Computed values

r2SCAN predicts that K2NiF4-type Sr2CrO4 has a shear modulus G of 84 GPa and a Young's modulus of elasticity of 212 GPa.
r2SCAN with HSE06 band edges gives interstitial O in aluminum tantalate (AlTaO4) (space group C2/m) (remark: further charges may be stable) a full width at half maximum of the emission band at room temperature for hole capture at charge -2 of 0.69 eV.
HSE06+BSE gives calcium nitride hydride (Ca2NH) (space group R3m) a binding energy E_bind of the lowest momentum-direct exciton of 0.518 eV and an optical gap (lowest bright exciton) of 2.554 eV.
r2SCAN gives In6WO12 (space group R-3) a heat of formation of -1.95 eV per atom.
r2SCAN+rVV10 with HSE06 band edges gives bismuth selenide (0001) [R-3m] on top of strontium hydride bromide (001) [P4/nmm] a valence-band offset (Bi2Se3 minus SrHBr) of 1.05 eV.
r2SCAN+rVV10 gives Bi11In20RuSe48 (space group P1) a total magnetic moment per atom of 0.00 μB per atom.
r2SCAN + SOC gives holes in Ba2SrBi2 (space group Cmc2_1) (remark: The undoped crystal's own electrons and holes change the coefficient by 10 μV/K or more up to 10¹⁹ per cm³ at 900 K, and the second set's often at heavier doping and lower temperature too. Those values hang on the gap, and on giving electrons and holes the same relaxation time. r2SCAN usually makes a gap too narrow. HSE06 gives these bands a gap of 0.88 eV) a thermoelectric power (TEP) at 900 K with doping of 1e+18 per cubic centimetre of 51 μV K⁻¹, a thermoelectric power (TEP) at 900 K with doping of 1e+19 per cubic centimetre of 413 μV K⁻¹, a thermoelectric power (TEP) at 900 K with doping of 1e+20 per cubic centimetre of 240 μV K⁻¹ and a thermoelectric power (TEP) at 900 K with doping of 1e+21 per cubic centimetre of 89 μV K⁻¹.
r2SCAN+rVV10 gives the (201) surface of HgGeSe (space group C2/m) (Hg termination above Ge) an outward shift δz of outer Hg atoms with respect to mid-slab of 0.24 angstrom.